Computed values

HSE06 hybrid DFT gives a silicon dopant on an aluminum site (Si_Al) in AgZn2AlS4 (space group I-42m) a (+/0) charge transition level above the VBM of 3.04 eV and a (+/0) charge transition level below the CBM of 0.04 eV.

r2SCAN with HSE06 band edges gives a silicon dopant on an aluminum site (Si_Al) in In3AlN4 (space group Cm) (remark: further charges may be stable) a (+/0) charge transition level above the VBM of 1.40 eV and a (+/0) charge transition level below the CBM of 0.01 eV.

HSE06 hybrid DFT gives an aluminum-site vacancy (V_Al) in ZnAlPSe (space group R3m) a (3+/2+) charge transition level above the VBM of 0.58 eV, a (3+/2+) charge transition level below the CBM of 2.34 eV, a (2+/+) charge transition level above the VBM of 0.85 eV, a (2+/+) charge transition level below the CBM of 2.06 eV, a (+/-) charge transition level above the VBM of 1.12 eV and a (+/-) charge transition level below the CBM of 1.79 eV.

HSE06 hybrid DFT predicts that a nickel dopant on a sodium site (Ni_Na) in Na3BP2 (space group P21/c) (site 4e at 0.26 0.71 0.18) has a (+/0) charge transition level above the VBM of 0.67 eV, a (+/0) charge transition level below the CBM of 1.94 eV, a (0/-) charge transition level above the VBM of 2.24 eV and a (0/-) charge transition level below the CBM of 0.37 eV.

r2SCAN+rVV10 with HSE06 band edges predicts that a carbon dopant on an oxygen site (C_O) in iodosyl sulfate (SI2O6) (space group C2/c) (site 8f at 0.02 0.36 0.15) (remark: further charges may be stable) has a (0/-) charge transition level above the VBM of 1.54 eV, a (0/-) charge transition level below the CBM of 1.54 eV, a (-/2-) charge transition level above the VBM of 1.99 eV and a (-/2-) charge transition level below the CBM of 1.09 eV.

HSE06 hybrid DFT gives an oxygen dopant on a nitrogen site (O_N) in cubic antiperovskite Ca3BiN a (+/0) charge transition level above the VBM of 1.05 eV and a (+/0) charge transition level below the CBM of 0.00 eV.

r2SCAN+rVV10 with HSE06 band edges gives S on Ge's site in Ge8Se7S (space group P-1) (site 2i at 0.35 0.46 0.12) (remark: further charges may be stable) a (0/2-) charge transition level above the VBM of 0.66 eV and a (0/2-) charge transition level below the CBM of 0.75 eV.

r2SCAN with HSE06 band edges predicts that a silver interstitial (Ag_i) in AgCu2PS4 (space group Pmn21) has a (+/-) charge transition level above the VBM of 1.81 eV and a (+/-) charge transition level below the CBM of 0.61 eV.

HSE06 hybrid DFT predicts that an oxygen interstitial (O_i) in BiScO4 (space group Cmmm) has a (+/0) charge transition level above the VBM of 0.87 eV and a (+/0) charge transition level below the CBM of 0.88 eV.

HSE06 hybrid DFT predicts that an oxygen dopant on a phosphorus site (O_P) in Mg2Si2As3P (space group C2) has a (+/0) charge transition level above the VBM of 0.98 eV, a (+/0) charge transition level below the CBM of 0.85 eV, a (0/-) charge transition level above the VBM of 1.19 eV and a (0/-) charge transition level below the CBM of 0.65 eV.

HSE06 hybrid DFT gives an oxygen dopant on an antimony site (O_Sb) in KCdSb (space group P4/nmm) a (+/0) charge transition level above the VBM of 0.36 eV and a (+/0) charge transition level below the CBM of 0.01 eV.

HSE06 hybrid DFT predicts that Se vacancy in CaGa2Se4 (space group I422) (remark: further charges may be stable) has a (2+/0) charge transition level above the VBM of 1.06 eV, a (2+/0) charge transition level below the CBM of 1.57 eV, a (0/2-) charge transition level above the VBM of 2.23 eV and a (0/2-) charge transition level below the CBM of 0.40 eV.

HSE06 hybrid DFT predicts that a lanthanum dopant on a barium site (La_Ba) in Ba2GaGeN (space group P21/m) (site 2e at 0.2 0.25 0.96) has a (+/0) charge transition level above the VBM of 0.38 eV and a (+/0) charge transition level below the CBM of 0.00 eV.

r2SCAN with HSE06 band edges predicts that Li on Ca's site in CaWO4 (space group I41/a) (remark: further charges may be stable) has a (0/-) charge transition level above the VBM of 0.91 eV and a (0/-) charge transition level below the CBM of 4.77 eV.

PBE0 predicts that a lithium–lithium defect pair (Li_Mg–Li_Mg) in rock-salt magnesium oxide has a (0/-) charge transition level above the VBM of 0.97 eV and a (-/2-) charge transition level above the VBM of 1.40 eV.

HSE06 hybrid DFT gives Ag on Si's site in amorphous Si3N4 (mean over sites) (remark: this method failed its lab check in oxides; a learned potential made the glass) a (0/2-) charge transition level above the VBM of 1.24 eV and a (0/2-) charge transition level below the CBM of 2.97 eV.

r2SCAN+rVV10 with HSE06 band edges predicts that a promethium dopant on a platinum site (Pm_Pt) in PtTeSe4 (space group C2/m) (remark: 4f levels left out) has a (0/-) charge transition level above the VBM of 0.01 eV and a (0/-) charge transition level below the CBM of 0.42 eV.

HSE06 hybrid DFT gives a fluorine dopant on an oxygen site (F_O) in BaCu2O2 (space group I41/amd) a (+/0) charge transition level above the VBM of 1.81 eV, a (+/0) charge transition level below the CBM of 0.78 eV, a (0/-) charge transition level above the VBM of 1.95 eV and a (0/-) charge transition level below the CBM of 0.63 eV.

HSE06 hybrid DFT predicts that a palladium-site vacancy (V_Pd) in PdGeO4 (space group C2/m) has a (+/0) charge transition level above the VBM of 1.29 eV, a (+/0) charge transition level below the CBM of 1.82 eV, a (0/2-) charge transition level above the VBM of 2.53 eV and a (0/2-) charge transition level below the CBM of 0.58 eV.

r2SCAN+rVV10 with HSE06 band edges predicts that La on Ge's site in alpha-GeTe (space group R3m) (remark: further charges may be stable) has a (+/0) charge transition level above the VBM of 0.72 eV and a (+/0) charge transition level below the CBM of 0.00 eV.

r2SCAN+rVV10 with HSE06 band edges predicts that a nitrogen dopant on a sulfur site (N_S) in rock-salt strontium sulfide has a (2+/+) charge transition level above the VBM of 0.61 eV, a (2+/+) charge transition level below the CBM of 2.84 eV, a (+/0) charge transition level above the VBM of 0.73 eV, a (+/0) charge transition level below the CBM of 2.72 eV, a (0/-) charge transition level above the VBM of 1.84 eV and a (0/-) charge transition level below the CBM of 1.61 eV.

r2SCAN with HSE06 band edges gives a silicon dopant on an antimony site (Si_Sb) in ordoñezite (zinc antimonate) a (0/-) charge transition level above the VBM of 1.28 eV and a (0/-) charge transition level below the CBM of 1.48 eV.

HSE06 hybrid DFT gives an aluminum-on-magnesium antisite defect (Al_Mg) in T2-MgAl2C2 a (+/0) charge transition level above the VBM of 2.48 eV and a (+/0) charge transition level below the CBM of 0.01 eV.

r2SCAN meta-GGA gives a fluorine–nitrogen defect pair (F_O–N_O) in bixbyite yttrium oxide a (3+/+) charge transition level above the VBM of 0.63 eV, a (+/0) charge transition level above the VBM of 1.39 eV and a (0/2-) charge transition level above the VBM of 4.58 eV.